First-principles data

Compound; Space group; experimental value; Functional; Result
W2Te3Se; P-6m2, No. 187; -; r²SCAN+rVV10; "bandgap pressure coefficient αP 29.0 meV/GPa; theoretical change in band gap per unit volumetric strain -1.02 eV; theoretical V(∂Eg^dir/∂V) -1.02 eV; K 35.3 GPa"
FrSbO3; R-3; -; r²SCAN+rVV10; "bandgap pressure coefficient αP 175 meV/GPa; theoretical change in band gap per unit volumetric strain -2.16 eV; theoretical V(∂Eg^dir/∂V) -1.93 eV; K 12.4 GPa"
Mo2CaO4; Fd-3m, No. 227; -; r²SCAN+U; "bandgap pressure coefficient αP 15.0 meV/GPa; theoretical change in band gap per unit volumetric strain -2.10 eV; theoretical V(∂Eg^dir/∂V) -1.72 eV; logarithmic volume derivative of the magnetic moment 0.29; K 140 GPa"
AgCoF3; R-3c; -; r²SCAN+U; "bandgap pressure coefficient αP -4.7 meV/GPa; theoretical change in band gap per unit volumetric strain 0.43 eV; theoretical V(∂Eg^dir/∂V) 0.47 eV; logarithmic volume derivative of the magnetic moment 0.05; K 92.8 GPa"
Nb8O56P15; P1, No. 1; -; r²SCAN; "bandgap pressure coefficient αP -51.8 meV/GPa; theoretical change in band gap per unit volumetric strain 2.41 eV; K 46.5 GPa"
InNaS2; R-3m, No. 166; -; r²SCAN; "bandgap pressure coefficient αP 14.9 meV/GPa; theoretical change in band gap per unit volumetric strain -0.77 eV; theoretical V(∂Eg^dir/∂V) -1.24 eV; K 51.8 GPa"
MoCrGaO6; P4_2nm, No. 102; -; r²SCAN+U; "bandgap pressure coefficient αP -9.2 meV/GPa; theoretical change in band gap per unit volumetric strain 2.03 eV; theoretical V(∂Eg^dir/∂V) 2.03 eV; logarithmic volume derivative of the magnetic moment 0.24; K 221 GPa"
RuTiSr4O8; Cmmm, No. 65; -; r²SCAN; "bandgap pressure coefficient αP -18.7 meV/GPa; theoretical change in band gap per unit volumetric strain 2.57 eV; theoretical V(∂Eg^dir/∂V) 2.57 eV; logarithmic volume derivative of the magnetic moment 0.16; K 137 GPa"
TaO2F (tantalum dioxyfluoride); Imma, No. 74; TaO2F (Pm-3m): bulk modulus = 36 GPa; r²SCAN; "bandgap pressure coefficient αP 10.9 meV/GPa; theoretical change in band gap per unit volumetric strain -2.01 eV; theoretical V(∂Eg^dir/∂V) -2.01 eV; K 184 GPa"
Al2Mg2Te2S3; P-3m1, No. 164; -; r²SCAN+rVV10; "bandgap pressure coefficient αP -85.2 meV/GPa; theoretical change in band gap per unit volumetric strain 2.93 eV; theoretical V(∂Eg^dir/∂V) 0.63 eV; K 34.4 GPa"
PbO (lead monoxide); Cmcm, No. 63; PbO (massicot (β-PbO), Pbcm): bulk modulus = 23 GPa (298 K, isothermal); r²SCAN+rVV10; "bandgap pressure coefficient αP -207 meV/GPa; theoretical change in band gap per unit volumetric strain 5.55 eV; theoretical V(∂Eg^dir/∂V) 6.06 eV; K 26.8 GPa"
SiCl2 (silicon dichloride); Pnma, No. 62; -; r²SCAN+rVV10; "bandgap pressure coefficient αP -106 meV/GPa; theoretical change in band gap per unit volumetric strain 1.10 eV; theoretical V(∂Eg^dir/∂V) 0.73 eV; K 10.3 GPa"